Calculated properties

[r²SCAN] W2MnB2 (space group Cmmm): density ρ = 13.62 g/cc, energy above the convex hull of competing phases = 79 meV per atom, cohesive energy (E_coh) = 6.66 eV/atom, Fermi-level density of states = 0.25 per eV per atom